Simulation summary

MoTe2 [P-6m2], Mo on Te's site, site 2g at 0 0 0.24
functional: r²SCAN+rVV10 with HSE06 band edges
remark: further charges may be stable
E<sub>ZPL</sub> (hole capture, initial charge -1): 0.79 eV
relaxation energy E<sub>rel</sub> (hole capture, initial charge -1): 0.14 eV
average phonon energy ⟨ħω⟩ for hole trapping at a defect of charge -1: 18 meV
Huang–Rhys factor S (lower bound, hole capture, q = -1): 8.1
classical NMP hole-capture barrier (initial charge state -1): 0.73 eV
emission peak energy for radiative hole capture in charge state -1: 0.65 eV

BiMg2O2(PO4) [Pnma], Mg vacancy, site 4c at 0.41 0.25 0.8
functional: r²SCAN with HSE06 band edges
remark: further charges may be stable
no-phonon line energy for electron trapping by the defect in charge state -1: 3.21 eV
relaxation energy for electron capture in charge state -1: 1.12 eV
mean phonon energy ħω for electron capture at q = -1: 52 meV
lower-bound Huang-Rhys factor for capture of an electron by the defect with charge -1: 21.5
classical electron capture barrier for charge state -1: 0.97 eV
peak emission energy E<sub>em</sub> for electron capture at charge -1 (if radiative): 2.08 eV

TaSr<sub>2</sub>N<sub>3</sub> [Cmc2<sub>1</sub>], Li dopant on a Sr site (Li<sub>Sr</sub>)
functional: r²SCAN with HSE06 band edges
remark: further charges may be stable
no-phonon line energy for electron trapping by the defect in charge state 0: 2.55 eV
relaxation energy for electron capture in charge state 0: 0.40 eV
mean phonon energy ħω for electron capture at q = 0: 62 meV
classical electron capture barrier for charge state 0: 2.88 eV
peak emission energy E<sub>em</sub> for electron capture at charge 0 (if radiative): 2.15 eV
luminescence band width at room temperature for capture of an electron by the defect with charge 0: 0.41 eV

HfNa<sub>2</sub>Si<sub>2</sub>O<sub>7</sub> [P-1], vacancy on the Hf sublattice (V<sub>Hf</sub>)
functional: r²SCAN with HSE06 band edges
no-phonon line energy for electron trapping by the defect in charge state -3: 2.64 eV
relaxation energy for electron capture in charge state -3: 1.35 eV
mean phonon energy ħω for electron capture at q = -3: 85 meV
classical electron capture barrier for charge state -3: 0.31 eV
peak emission energy E<sub>em</sub> for electron capture at charge -3 (if radiative): 1.29 eV
luminescence band width at room temperature for capture of an electron by the defect with charge -3: 0.83 eV

monoclinic NbAlO<sub>4</sub>, Al interstitial (Al<sub>i</sub>)
functional: r²SCAN with HSE06 band edges
E<sub>ZPL</sub> (hole capture, initial charge +2): 3.52 eV
relaxation energy E<sub>rel</sub> (hole capture, initial charge +2): 0.81 eV
average phonon energy ⟨ħω⟩ for hole trapping at a defect of charge +2: 94 meV
classical NMP hole-capture barrier (initial charge state +2): 2.26 eV
emission peak energy for radiative hole capture in charge state +2: 2.71 eV
free-to-bound emission linewidth at room temperature (hole capture in charge state +2): 0.67 eV

pre-perovskite TiPbO<sub>3</sub>, Pb interstitial (Pb<sub>i</sub>)
functional: r²SCAN with HSE06 band edges
remark: further charges may be stable
E<sub>ZPL</sub> (hole capture, initial charge +1): 2.22 eV
relaxation energy E<sub>rel</sub> (hole capture, initial charge +1): 0.43 eV
average phonon energy ⟨ħω⟩ for hole trapping at a defect of charge +1: 41 meV
Huang–Rhys factor S (lower bound, hole capture, q = +1): 10.3
classical NMP hole-capture barrier (initial charge state +1): 1.90 eV
emission peak energy for radiative hole capture in charge state +1: 1.80 eV

HfAs<sub>2</sub>O<sub>7</sub> [P2<sub>1</sub>/c], As on the Hf site (As<sub>Hf</sub>)
functional: r²SCAN with HSE06 band edges
E<sub>ZPL</sub> (hole capture, initial charge -1): 3.18 eV
relaxation energy E<sub>rel</sub> (hole capture, initial charge -1): 1.02 eV
average phonon energy ⟨ħω⟩ for hole trapping at a defect of charge -1: 74 meV
classical NMP hole-capture barrier (initial charge state -1): 1.14 eV
emission peak energy for radiative hole capture in charge state -1: 2.16 eV
free-to-bound emission linewidth at room temperature (hole capture in charge state -1): 0.69 eV

cubic K<sub>3</sub>Sb, Sn dopant on a Sb site (Sn<sub>Sb</sub>)
functional: r²SCAN+rVV10 with HSE06 band edges
E<sub>ZPL</sub> (hole capture, initial charge -1): 1.18 eV
relaxation energy E<sub>rel</sub> (hole capture, initial charge -1): 0.29 eV
average phonon energy ⟨ħω⟩ for hole trapping at a defect of charge -1: 15 meV
Huang–Rhys factor S (lower bound, hole capture, q = -1): 20.2
classical NMP hole-capture barrier (initial charge state -1): 0.66 eV
emission peak energy for radiative hole capture in charge state -1: 0.88 eV

Al<sub>7</sub>ScN<sub>8</sub> [Cm], N interstitial (N<sub>i</sub>)
functional: r²SCAN with HSE06 band edges
E<sub>ZPL</sub> (hole capture, initial charge -1): 3.02 eV
relaxation energy E<sub>rel</sub> (hole capture, initial charge -1): 0.87 eV
average phonon energy ⟨ħω⟩ for hole trapping at a defect of charge -1: 87 meV
Huang–Rhys factor S (lower bound, hole capture, q = -1): 10.0
classical NMP hole-capture barrier (initial charge state -1): 1.33 eV
emission peak energy for radiative hole capture in charge state -1: 2.15 eV

In<sub>3</sub>Sc<sub>2</sub>YSe<sub>6</sub> [C2/m], Zr dopant on a Sc site (Zr<sub>Sc</sub>)
functional: r²SCAN+rVV10 with HSE06 band edges
no-phonon line energy for electron trapping by the defect in charge state +1: 0.43 eV
relaxation energy for electron capture in charge state +1: 0.14 eV
peak emission energy E<sub>em</sub> for electron capture at charge +1 (if radiative): 0.28 eV
luminescence band width at room temperature for capture of an electron by the defect with charge +1: 0.20 eV

CuPt-ordered In<sub>2</sub>AsP [R3m], vacancy on the In sublattice (V<sub>In</sub>), site at 0 0 0, multiplicity 3, Wyckoff letter a
functional: r²SCAN+rVV10 with HSE06 band edges
remark: further charges may be stable
E<sub>ZPL</sub> (hole capture, initial charge -3): 0.66 eV
relaxation energy E<sub>rel</sub> (hole capture, initial charge -3): 0.06 eV
emission peak energy for radiative hole capture in charge state -3: 0.60 eV
free-to-bound emission linewidth at room temperature (hole capture in charge state -3): 0.13 eV

Hg<sub>2</sub>MgSe<sub>3</sub> [Imm2], Ni dopant on a Mg site (Ni<sub>Mg</sub>)
functional: r²SCAN+rVV10 with HSE06 band edges
no-phonon line energy for electron trapping by the defect in charge state +1: 0.82 eV
relaxation energy for electron capture in charge state +1: 0.27 eV
mean phonon energy ħω for electron capture at q = +1: 18 meV
lower-bound Huang-Rhys factor for capture of an electron by the defect with charge +1: 14.7
classical electron capture barrier for charge state +1: 0.29 eV
peak emission energy E<sub>em</sub> for electron capture at charge +1 (if radiative): 0.55 eV

3R-InCuO<sub>2</sub>, vacancy on the In sublattice (V<sub>In</sub>)
functional: r²SCAN with HSE06 band edges
remark: further charges may be stable
no-phonon line energy for electron trapping by the defect in charge state -2: 0.39 eV

CaTe<sub>2</sub>O<sub>5</sub> [P2<sub>1</sub>/c], vacancy on the O sublattice (V<sub>O</sub>), 4e site (0.48, 0.61, 0.09)
functional: r²SCAN with HSE06 band edges
remark: further charges may be stable
E<sub>ZPL</sub> (hole capture, initial charge +1): 2.55 eV
relaxation energy E<sub>rel</sub> (hole capture, initial charge +1): 2.14 eV
average phonon energy ⟨ħω⟩ for hole trapping at a defect of charge +1: 32 meV
Huang–Rhys factor S (lower bound, hole capture, q = +1): 67.2
classical NMP hole-capture barrier (initial charge state +1): 0.02 eV

MgGa4O7 [C2/c], interstitial O
functional: r²SCAN with HSE06 band edges
E<sub>ZPL</sub> (hole capture, initial charge -1): 2.52 eV
relaxation energy E<sub>rel</sub> (hole capture, initial charge -1): 1.80 eV

Li7TaO6 [R3], interstitial O
functional: r²SCAN with HSE06 band edges
E<sub>ZPL</sub> (hole capture, initial charge -1): 3.16 eV
relaxation energy E<sub>rel</sub> (hole capture, initial charge -1): 2.07 eV
average phonon energy ⟨ħω⟩ for hole trapping at a defect of charge -1: 39 meV
Huang–Rhys factor S (lower bound, hole capture, q = -1): 52.5
emission peak energy for radiative hole capture in charge state -1: 1.09 eV

n = 2 Ruddlesden–Popper Ti<sub>2</sub>Sr<sub>3</sub>O<sub>7</sub>, N dopant on an O site (N<sub>O</sub>), Wyckoff site 8g, x = 0, y = 0.5, z = 0.1
functional: r²SCAN with HSE06 band edges
no-phonon line energy for electron trapping by the defect in charge state 0: 1.89 eV
relaxation energy for electron capture in charge state 0: 1.11 eV
mean phonon energy ħω for electron capture at q = 0: 63 meV
lower-bound Huang-Rhys factor for capture of an electron by the defect with charge 0: 17.5
classical electron capture barrier for charge state 0: 0.14 eV
peak emission energy E<sub>em</sub> for electron capture at charge 0 (if radiative): 0.78 eV

CaH<sub>2</sub>P<sub>2</sub>O<sub>7</sub> [C2/c], C dopant on an O site (C<sub>O</sub>), 4e site (0, 0.53, 0.25)
functional: r²SCAN with HSE06 band edges
remark: further charges may be stable
no-phonon line energy for electron trapping by the defect in charge state 0: 4.54 eV
relaxation energy for electron capture in charge state 0: 2.46 eV
mean phonon energy ħω for electron capture at q = 0: 80 meV
lower-bound Huang-Rhys factor for capture of an electron by the defect with charge 0: 30.6
peak emission energy E<sub>em</sub> for electron capture at charge 0 (if radiative): 2.09 eV

PbFCl-type YSF, S interstitial (S<sub>i</sub>)
functional: r²SCAN with HSE06 band edges
remark: further charges may be stable
no-phonon line energy for electron trapping by the defect in charge state +1: 1.46 eV
relaxation energy for electron capture in charge state +1: 0.51 eV
mean phonon energy ħω for electron capture at q = +1: 35 meV
lower-bound Huang-Rhys factor for capture of an electron by the defect with charge +1: 14.5
classical electron capture barrier for charge state +1: 0.44 eV
peak emission energy E<sub>em</sub> for electron capture at charge +1 (if radiative): 0.95 eV

CdMgTe<sub>2</sub> [Pmc2<sub>1</sub>], Te on the Cd site (Te<sub>Cd</sub>)
functional: r²SCAN+rVV10 with HSE06 band edges
E<sub>ZPL</sub> (hole capture, initial charge -2): 1.48 eV
relaxation energy E<sub>rel</sub> (hole capture, initial charge -2): 0.35 eV
average phonon energy ⟨ħω⟩ for hole trapping at a defect of charge -2: 16 meV
classical NMP hole-capture barrier (initial charge state -2): 0.90 eV
emission peak energy for radiative hole capture in charge state -2: 1.13 eV
free-to-bound emission linewidth at room temperature (hole capture in charge state -2): 0.32 eV

ilmenite-type VCuO<sub>3</sub> [R-3], vanadium interstitial
functional: r²SCAN with HSE06 band edges
remark: further charges may be stable
E<sub>ZPL</sub> (hole capture, initial charge +3): 0.83 eV
relaxation energy E<sub>rel</sub> (hole capture, initial charge +3): 0.20 eV
emission peak energy for radiative hole capture in charge state +3: 0.63 eV
free-to-bound emission linewidth at room temperature (hole capture in charge state +3): 0.24 eV

rhombohedral BaTiO3 [R3m], Cu on Ba's site
functional: r²SCAN with HSE06 band edges
no-phonon line energy for electron trapping by the defect in charge state +1: 2.41 eV
relaxation energy for electron capture in charge state +1: 0.97 eV
mean phonon energy ħω for electron capture at q = +1: 69 meV
lower-bound Huang-Rhys factor for capture of an electron by the defect with charge +1: 14.1
classical electron capture barrier for charge state +1: 0.53 eV
peak emission energy E<sub>em</sub> for electron capture at charge +1 (if radiative): 1.44 eV

hexagonal Li<sub>2</sub>O<sub>2</sub> [P6<sub>3</sub>/mmc], F dopant on an O site (F<sub>O</sub>)
functional: r²SCAN with HSE06 band edges
remark: further charges may be stable
no-phonon line energy for electron trapping by the defect in charge state 0: 2.85 eV
mean phonon energy ħω for electron capture at q = 0: 65 meV

fibrous red P [P-1], P interstitial (P<sub>i</sub>)
functional: r²SCAN+rVV10 with HSE06 band edges
no-phonon line energy for electron trapping by the defect in charge state 0: 1.22 eV
relaxation energy for electron capture in charge state 0: 0.64 eV
peak emission energy E<sub>em</sub> for electron capture at charge 0 (if radiative): 0.58 eV
luminescence band width at room temperature for capture of an electron by the defect with charge 0: 0.44 eV

B-Ta<sub>2</sub>O<sub>5</sub>, Co interstitial defect (Co<sub>i</sub>)
functional: DFT-HSE06
remark: further charges may be stable
E<sub>ZPL</sub> (hole capture, initial charge +1): 3.71 eV
relaxation energy E<sub>rel</sub> (hole capture, initial charge +1): 1.16 eV
average phonon energy ⟨ħω⟩ for hole trapping at a defect of charge +1: 57 meV
Huang–Rhys factor S (lower bound, hole capture, q = +1): 20.4
classical NMP hole-capture barrier (initial charge state +1): 1.40 eV
emission peak energy for radiative hole capture in charge state +1: 2.55 eV

rock-salt MgSe [Fm-3m], interstitial Se
functional: r²SCAN with HSE06 band edges
no-phonon line energy for electron trapping by the defect in charge state +1: 1.74 eV
relaxation energy for electron capture in charge state +1: 0.47 eV
peak emission energy E<sub>em</sub> for electron capture at charge +1 (if radiative): 1.27 eV
luminescence band width at room temperature for capture of an electron by the defect with charge +1: 0.39 eV

Al<sub>2</sub>Se<sub>3</sub> [Cc], N dopant on a Se site (N<sub>Se</sub>), site at 0.16 0.08 0.38, multiplicity 4, Wyckoff letter a
functional: r²SCAN+rVV10 with HSE06 band edges
remark: further charges may be stable
no-phonon line energy for electron trapping by the defect in charge state 0: 2.34 eV
relaxation energy for electron capture in charge state 0: 0.33 eV
mean phonon energy ħω for electron capture at q = 0: 39 meV
lower-bound Huang-Rhys factor for capture of an electron by the defect with charge 0: 8.5
classical electron capture barrier for charge state 0: 3.09 eV
peak emission energy E<sub>em</sub> for electron capture at charge 0 (if radiative): 2.01 eV

SI<sub>2</sub>O<sub>6</sub> [C2/c], C dopant on an O site (C<sub>O</sub>), Wyckoff position 8f (0.02, 0.36, 0.15)
functional: r²SCAN+rVV10 with HSE06 band edges
remark: further charges may be stable
no-phonon line energy for electron trapping by the defect in charge state 0: 1.54 eV
relaxation energy for electron capture in charge state 0: 0.54 eV
mean phonon energy ħω for electron capture at q = 0: 62 meV
lower-bound Huang-Rhys factor for capture of an electron by the defect with charge 0: 8.7
classical electron capture barrier for charge state 0: 0.46 eV
peak emission energy E<sub>em</sub> for electron capture at charge 0 (if radiative): 1.00 eV

BiAc<sub>2</sub>Rb<sub>3</sub>S<sub>6</sub> [C2/m], vacancy on the Bi sublattice (V<sub>Bi</sub>)
functional: r²SCAN+rVV10 with HSE06 band edges
no-phonon line energy for electron trapping by the defect in charge state +1: 2.32 eV
relaxation energy for electron capture in charge state +1: 1.34 eV
mean phonon energy ħω for electron capture at q = +1: 23 meV
lower-bound Huang-Rhys factor for capture of an electron by the defect with charge +1: 57.1
classical electron capture barrier for charge state +1: 0.18 eV
peak emission energy E<sub>em</sub> for electron capture at charge +1 (if radiative): 0.98 eV

cubic CsGeBr3 [Pm-3m], Br vacancy
functional: r²SCAN+rVV10 with HSE06 band edges
remark: By its imaginary polar vibration the perfect crystal would distort at 0 K, and these numbers are for the undistorted form
no-phonon line energy for electron trapping by the defect in charge state 0: 0.60 eV
relaxation energy for electron capture in charge state 0: 0.91 eV
mean phonon energy ħω for electron capture at q = 0: 5 meV
lower-bound Huang-Rhys factor for capture of an electron by the defect with charge 0: 191.5
classical electron capture barrier for charge state 0: 0.03 eV

Zr<sub>3</sub>Ca<sub>2</sub>O<sub>8</sub> [C2/m], N dopant on an O site (N<sub>O</sub>), Wyckoff site 4i, x = 0.1, y = 0, z = 0.41
functional: r²SCAN with HSE06 band edges
no-phonon line energy for electron trapping by the defect in charge state 0: 3.32 eV
relaxation energy for electron capture in charge state 0: 1.33 eV
mean phonon energy ħω for electron capture at q = 0: 58 meV
lower-bound Huang-Rhys factor for capture of an electron by the defect with charge 0: 23.1
peak emission energy E<sub>em</sub> for electron capture at charge 0 (if radiative): 1.99 eV

β-BiKS<sub>2</sub>, vacancy on the S sublattice (V<sub>S</sub>)
functional: r²SCAN+rVV10 with HSE06 band edges
remark: further charges may be stable
E<sub>ZPL</sub> (hole capture, initial charge 0): 1.40 eV
relaxation energy E<sub>rel</sub> (hole capture, initial charge 0): 0.55 eV
average phonon energy ⟨ħω⟩ for hole trapping at a defect of charge 0: 17 meV
Huang–Rhys factor S (lower bound, hole capture, q = 0): 32.1
classical NMP hole-capture barrier (initial charge state 0): 0.33 eV
emission peak energy for radiative hole capture in charge state 0: 0.85 eV